r2SCAN run on Ta3CoGa2C (Fd-3m, no. 227) finished: mean Bader charge (Ta) = 1.21 e, mean Bader charge (Co) = -0.72 e, mean Bader charge (Ga) = -0.41 e, mean Bader charge (C) = -2.09 e
r2SCAN run on In2Sn7 (P-31m, no. 162) finished: mean Bader charge (In) = 0.10 e, mean Bader charge (Sn) = -0.03 e
r²SCAN+rVV10 run on (NO2)RuF6 (Cmmm) finished: mean Bader charge (Ru) = 2.54 e, mean Bader charge (N) = 1.07 e, mean Bader charge (O) = -0.08 e, mean Bader charge (F) = -0.58 e
r2SCAN run on Sc2MgTiN (P4/mmm) finished: mean Bader charge (Sc) = 1.18 e, mean Bader charge (Mg) = 0.36 e, mean Bader charge (Ti) = -0.59 e, mean Bader charge (N) = -2.12 e
r2SCAN run on ZrNiAu (I4mm, no. 107) finished: mean Bader charge (Zr) = 1.70 e, mean Bader charge (Ni) = -0.57 e, mean Bader charge (Au) = -1.13 e
r2SCAN run on BaMnIrP2 (I-4m2) finished: mean Bader charge (Ba) = 1.33 e, mean Bader charge (Mn) = 0.82 e, mean Bader charge (Ir) = -0.58 e, mean Bader charge (P) = -0.78 e
r²SCAN+rVV10 run on TiI3Br (P21/m, no. 11) finished: mean Bader charge (Ti) = 1.71 e, mean Bader charge (I) = -0.40 e, mean Bader charge (Br) = -0.50 e
r²SCAN+rVV10 run on Cs2CaPaSe4 (P2/m, no. 10) finished: mean Bader charge (Cs) = 0.77 e, mean Bader charge (Ca) = 1.51 e, mean Bader charge (Pa) = 2.12 e, mean Bader charge (Se) = -1.29 e
r2SCAN run on PuMnGe (P63/mmc, no. 194) finished: mean Bader charge (Pu) = 1.02 e, mean Bader charge (Mn) = 0.23 e, mean Bader charge (Ge) = -1.25 e
r2SCAN run on SrPdAuAl2 (P4/nmm, no. 129) finished: mean Bader charge (Sr) = 1.41 e, mean Bader charge (Pd) = -1.71 e, mean Bader charge (Au) = -2.74 e, mean Bader charge (Al) = 1.52 e
r2SCAN run on Sr3GaAl3 (C2/m, no. 12) finished: mean Bader charge (Sr) = 1.28 e, mean Bader charge (Ga) = -1.85 e, mean Bader charge (Al) = -0.66 e
r2SCAN run on Zr2AuO (Cmcm) finished: mean Bader charge (Zr) = 1.46 e, mean Bader charge (Au) = -1.39 e, mean Bader charge (O) = -1.53 e
r2SCAN run on Ca2Pd5In (I4/mmm, no. 139) finished: mean Bader charge (Ca) = 1.32 e, mean Bader charge (Pd) = -0.58 e, mean Bader charge (In) = 0.26 e
r2SCAN run on BaCaZrSnO6 (F-43m, no. 216) finished: mean Bader charge (Ba) = 1.58 e, mean Bader charge (Ca) = 1.67 e, mean Bader charge (Zr) = 2.65 e, mean Bader charge (Sn) = 2.59 e, mean Bader charge (O) = -1.42 e
r2SCAN run on BeO (Pm-3n, no. 223) finished: mean Bader charge (Be) = 1.76 e, mean Bader charge (O) = -1.76 e
r²SCAN+rVV10 run on LiPbBiBr6 (P-31c, no. 163) finished: mean Bader charge (Li) = 0.91 e, mean Bader charge (Pb) = 1.24 e, mean Bader charge (Bi) = 1.54 e, mean Bader charge (Br) = -0.62 e